First-principles data

Compound, Symmetry, Method, Result
RbAuS, Cmcm, PET-OMAD-S (machine-learned potential), conventional cell volume 352.9 Å³; number of formula units Z 4
Zr4BN2, Cmcm, DFT-r2SCAN, conventional cell volume 399.3 Å³; number of atoms in the cell 28